Computed values

[r2SCAN] potassium neodymium tungstate in C2/m, monoclinic: Fröhlich polaron constant α of conduction electrons = 4.19, e⁻ polaron binding energy = 261 meV, electron effective mass including polaronic renormalisation = 6.1 m₀, hole Fröhlich coupling constant = 5.88, average longitudinal optical (LO) phonon energy = 59 meV
[HSE06] Bi2Ga2InP in I-4m2, tetragonal: density of states within about 0.2 eV of the Fermi energy = 0.027 states/eV per atom
[r2SCAN] CaLa2Ni2 in P4/mbm, tetragonal: magnitude of the La quadrupole coupling constant = 37.6 MHz, highest NQR transition frequency for La = 8.04 MHz, main component Vzz of the EFG tensor at Ni = -3.50 ×10²¹ V/m², quadrupole asymmetry parameter for nickel = 0.23, magnitude of the Ni quadrupole coupling constant = 13.7 MHz, highest NQR transition frequency for Ni = 6.92 MHz
[r2SCAN] Ge4Rh4Y3 in Immm, orthorhombic: reflectance trough wavelength = 520 nm, reflectance at the dip = 42 %
[r2SCAN] CaO3V in R-3c, rhombohedral: enthalpy of formation = -3.00 eV per atom
[r2SCAN] PdCuAuZn in F-43m (remark: elastically unstable): ρ_calc = 12.6 g/cm^3
[r²SCAN+rVV10] Sb39Ge22Te39 glass (remark: a learned potential made the glass; this method failed its lab check; its conductivities tend to be low): κAF(100 K) = 0.148 W m-1 K-1, κAF(150 K) = 0.154 W m-1 K-1, κAF(200 K) = 0.156 W m-1 K-1, κAF(250 K) = 0.157 W m-1 K-1, κAF(400 K) = 0.158 W m-1 K-1, κAF(500 K) = 0.158 W m-1 K-1
[r2SCAN] orthorhombic barium germanate: average atomic volume at 300 K = 17.31 Å³/atom, density at 300 K = 4.95 g/cm^3, static-lattice bulk modulus = 55 GPa; vs measured: BaGeO3 (hexagonal): density = 4.73 g/cm³